Computed values

HSE06+SOC predicts that the Ga$_{0.25}$Al$_{0.75}$P/AlP heterojunction on a (001) GaP substrate has an electron barrier from Ga0.25Al0.75P into AlP of -0.150 eV, a hole barrier from Ga0.25Al0.75P into AlP of 0.148 eV, a calculated band gap of Ga0.25Al0.75P of 2.206 eV and a calculated band gap of AlP of 2.204 eV.

HSE06+SOC predicts that the Hg$_{0.25}$Mg$_{0.75}$S$_{0.875}$Te$_{0.125}$/GaSb$_{0.625}$P$_{0.375}$ heterojunction on a (110) InP substrate (remark: this method failed a lab check: barrier for electrons) has an electron barrier from Hg0.25Mg0.75S0.875Te0.125 into GaSb0.625P0.375 of 0.280 eV.

HSE06+SOC gives the Ge$_{0.8125}$Si$_{0.1875}$/Si heterojunction on a (001) Si substrate an electron barrier from Ge0.8125Si0.1875 into Si of -0.298 eV, a hole barrier from Ge0.8125Si0.1875 into Si of 0.850 eV, a calculated band gap of Ge0.8125Si0.1875 of 0.571 eV and a calculated band gap of Si of 1.123 eV.

HSE06+SOC predicts that MgSe0.0625Te0.9375/Hg0.3125Cd0.6875Te on CdTe(110) has an electron barrier from MgSe$_{0.0625}$Te$_{0.9375}$ into Hg$_{0.3125}$Cd$_{0.6875}$Te of -1.228 eV, a hole barrier from MgSe$_{0.0625}$Te$_{0.9375}$ into Hg$_{0.3125}$Cd$_{0.6875}$Te of -0.827 eV, a calculated band gap of MgSe$_{0.0625}$Te$_{0.9375}$ of 2.751 eV and a calculated band gap of Hg$_{0.3125}$Cd$_{0.6875}$Te of 0.696 eV.

HSE06+SOC predicts that the Ge$_{0.46875}$Si$_{0.53125}$/Si heterojunction on a (001) Si substrate has an electron barrier from Ge0.46875Si0.53125 into Si of -0.165 eV, a hole barrier from Ge0.46875Si0.53125 into Si of 0.489 eV, a calculated band gap of Ge0.46875Si0.53125 of 0.799 eV and a calculated band gap of Si of 1.123 eV.

a dielectric-dependent hybrid+SOC gives K0.5Ag0.5NbO3/La0.5Y0.5Al0.5Sc0.5O3 on SrTiO3(001) (remark: this method failed a lab check: barrier for electrons) an electron barrier from K$_{0.5}$Ag$_{0.5}$NbO$_{3}$ into La$_{0.5}$Y$_{0.5}$Al$_{0.5}$Sc$_{0.5}$O$_{3}$ of 3.41 eV.

HSE06+SOC gives the Hg$_{0.0625}$Cd$_{0.125}$Mg$_{0.8125}$S$_{0.3125}$Te$_{0.6875}$/Hg$_{0.3125}$Zn$_{0.4375}$Mg$_{0.25}$Te heterojunction on a (001) Zn$_{0.3125}$Mg$_{0.6875}$Te substrate an electron barrier from Hg$_{0.0625}$Cd$_{0.125}$Mg$_{0.8125}$S$_{0.3125}$Te$_{0.6875}$ into Hg$_{0.3125}$Zn$_{0.4375}$Mg$_{0.25}$Te of -0.257 eV, a hole barrier from Hg$_{0.0625}$Cd$_{0.125}$Mg$_{0.8125}$S$_{0.3125}$Te$_{0.6875}$ into Hg$_{0.3125}$Zn$_{0.4375}$Mg$_{0.25}$Te of -0.654 eV, a calculated band gap of Hg$_{0.0625}$Cd$_{0.125}$Mg$_{0.8125}$S$_{0.3125}$Te$_{0.6875}$ of 2.171 eV and a calculated band gap of Hg$_{0.3125}$Zn$_{0.4375}$Mg$_{0.25}$Te of 1.260 eV.

HSE06+SOC predicts that the AlSb/Ga$_{0.875}$In$_{0.125}$Sb heterojunction on a (001) AlSb substrate has an electron barrier from AlSb into Ga0.875In0.125Sb of -0.650 eV, a hole barrier from AlSb into Ga0.875In0.125Sb of -0.482 eV, a calculated band gap of AlSb of 1.543 eV and a calculated band gap of Ga0.875In0.125Sb of 0.411 eV.

HSE06+SOC predicts that the Cd$_{0.625}$Zn$_{0.375}$Se/Zn$_{0.6875}$Cd$_{0.3125}$Se$_{0.25}$Te$_{0.75}$ heterojunction on a (001) InP substrate has an electron barrier from Cd0.625Zn0.375Se into Zn0.6875Cd0.3125Se0.25Te0.75 of 0.747 eV, a hole barrier from Cd0.625Zn0.375Se into Zn0.6875Cd0.3125Se0.25Te0.75 of -0.838 eV, a calculated band gap of Cd0.625Zn0.375Se of 1.62 eV and a calculated band gap of Zn$_{0.6875}$Cd$_{0.3125}$Se$_{0.25}$Te$_{0.75}$ of 1.53 eV.

HSE06+SOC predicts that the In$_{0.4375}$Ga$_{0.5625}$As$_{0.4375}$Sb$_{0.5625}$/In$_{0.1875}$Al$_{0.8125}$As$_{0.25}$Sb$_{0.75}$ heterojunction on a (001) InAs substrate has an electron barrier from In$_{0.4375}$Ga$_{0.5625}$As$_{0.4375}$Sb$_{0.5625}$ into In$_{0.1875}$Al$_{0.8125}$As$_{0.25}$Sb$_{0.75}$ of 0.886 eV, a hole barrier from In$_{0.4375}$Ga$_{0.5625}$As$_{0.4375}$Sb$_{0.5625}$ into In$_{0.1875}$Al$_{0.8125}$As$_{0.25}$Sb$_{0.75}$ of 0.268 eV, a calculated band gap of In$_{0.4375}$Ga$_{0.5625}$As$_{0.4375}$Sb$_{0.5625}$ of 0.307 eV and a calculated band gap of In$_{0.1875}$Al$_{0.8125}$As$_{0.25}$Sb$_{0.75}$ of 1.46 eV.

HSE06+SOC gives the Mg$_{0.1875}$Cd$_{0.8125}$Te/CdTe heterojunction on a (001) CdTe substrate an electron barrier from Mg0.1875Cd0.8125Te into CdTe of -0.170 eV, a hole barrier from Mg0.1875Cd0.8125Te into CdTe of -0.118 eV, a calculated band gap of Mg0.1875Cd0.8125Te of 1.555 eV and a calculated band gap of CdTe of 1.266 eV.

HSE06+SOC gives the MgSe$_{0.625}$S$_{0.375}$/Hg$_{0.5625}$Cd$_{0.1875}$Mg$_{0.25}$S$_{0.9375}$Se$_{0.0625}$ heterojunction on a (001) InP substrate an electron barrier from MgSe0.625S0.375 into Hg0.5625Cd0.1875Mg0.25S0.9375Se0.0625 of -1.651 eV, a hole barrier from MgSe0.625S0.375 into Hg0.5625Cd0.1875Mg0.25S0.9375Se0.0625 of -0.597 eV, a calculated band gap of MgSe0.625S0.375 of 3.686 eV and a calculated band gap of Hg$_{0.5625}$Cd$_{0.1875}$Mg$_{0.25}$S$_{0.9375}$Se$_{0.0625}$ of 1.438 eV.